DFT results

Au4Al3(110) surface (space group I4/mmm); r2SCAN meta-GGA; surface energy: 0.69 J/m²
MgZn5 (space group P6/mmm); r2SCAN meta-GGA; colour CIELAB (L*): 86; colour CIELAB (a*): 3; colour CIELAB (b*): -5; colour CIELAB (C*): 5
Pt2Cu3Au3 (space group Pm), Pm-ordered, unlike-pair fraction 33%; DFT (PBEsol); volume: 14.7 Å³ per atom
(Al2O3)0.389(CaO)0.347(GeO2)0.264 glass; r2SCAN meta-GGA (remark: a learned potential made the glass); static dielectric constant: 9.063